Computed values

compound; symmetry; system; method; maximum spin magnetic moment on a single atom [μB]
CrKNa₂O₄ (100) surface; #121; 14.4 Å film; EV93; 0.967
Cr₂PdTe₄; #141; -; HSE03; 3.398